Calculated properties

MgHg2ZnTe4 (I-4) was studied in LDA, where its unit cell volume equals 504.5 Å³ and its number of formula units Z equals 2.

Ti4MnAu3 (P4/mmm) was studied in PBEsol, where its unit-cell volume (8 atoms) equals 123.7 Å³.

face-centered cubic Pd was studied in PET-MAD-S 1.6 (machine-learned potential), where its cell volume equals 59.56 Å³, its number of atoms in the cell equals 4 and its volume per atom equals 14.89 Å³.

Within r2SCAN+U, KFePO4 (P21/c) is found to have a unit cell volume (56 atoms) of 824.9 Å³.

Within PBE, PbSnSb2 (R3m) is found to have a unit cell volume (hexagonal axes) of 384.9 Å³ and a number of formula units Z of 3.

Mn2GeS4 (Fd-3m) was studied in r2SCAN, where its unit cell volume (Z = 8) equals 1087 Å³.

Within r2SCAN, RbLaO2 (R-3m) is found to have a volume of the conventional unit cell (hexagonal axes, Z = 3) of 237.4 Å³.

SbSe2 (C2/m) was studied in rVV10, where its volume of the unit cell (24 atoms) equals 683.5 Å³ and its volume per atom equals 28.48 Å³.